First-principles data

compound & space group & experimental value & theory & remark & result \\
\hline
rhombohedral SbOCl & R-3, #148 & SbOCl (monoclinic, P21/c): formation enthalpy = -374 kJ/mol & r²SCAN+rVV10 & - & ΔH_f -1.30 eV atom⁻¹ \\
tetragonal Cu2BeSnTe4 & I-4, #82 & - & r²SCAN and r²SCAN+rVV10 & - & ε_s 14.7 \\
non-crystalline 56ZrO2·44MgO & - & - & r2SCAN & a learned potential made the glass & zero-frequency dielectric constant 17.884 \\
orthorhombic YSi3N5 & P2_12_12_1, #19 & - & r²SCAN shifted to the HSE06 gap & - & E_onset (direct absorption, α = 1/μm) 5.20 eV; theoretical offset of the absorption onset above the band gap 0.06 eV; E_onset (direct absorption, α = 10/μm) 5.52 eV; optical absorption coefficient for vertical transitions at a wavelength of 589 nm 0.00 per μm; maximum theoretical PV efficiency for a 0.5-micrometer-thick absorber (direct absorption only) 0.0 % \\